First-principles data

- Rb₂VMnF₆ [Fm3̄m]: GGA-PBEsol (remark: without LO-TO splitting) highest optical phonon frequency at Γ 453 cm-1
- BaAuN [C2/m]: r2SCAN+rVV10 Ba-5d N(EF) per eV per Ba atom 0.14, Au-5d N(EF) per eV per Au atom 0.016, N-2p N(EF) per eV per N atom 0.12
- BaCu₂MnCl₈ [C2/m]: r2SCAN+U+rVV10 shifted to the HSE06 gap long-wavelength index of refraction 2.08, optical permittivity ε_opt 4.32, double refraction at long wavelengths 0.309, Δn at 589 nm 0.610, direct optical absorption onset E_onset at 1 μm⁻¹ 1.61 eV
- Y₅Se₇ [C2/m]: r2SCAN+rVV10 formation energy -2.18 eV/atom
- BaCo₃(CO₃)₄ [R3]: r2SCAN+U electron effective mass for density of states calculations 18 m0, Nc at 300 K 2e+21 cm^-3, energy distance to the next-lowest conduction band with the same spin orientation 0.01 eV, effective mass (holes) 7.0 m0, DOS effective mass m*_DOS (holes) 5.9 m0, hole effective density of states (Nv) at 300 K 3.6e+20 cm^-3
- Pb6CdTe7 [I4/mmm]: HSE (remark: without LO-TO splitting) highest optical phonon frequency at Γ 133 cm-1
- K2LiAsBr6 [R-3]: r2SCAN+rVV10 distance between the nearest arsenic and bromine atoms 2.64 Å, distance between the nearest lithium and bromine atoms 2.71 Å, distance between the nearest potassium and bromine atoms 3.26 Å
- TaMo₆ [R3̄]: r²SCAN formation energy -0.06 eV/atom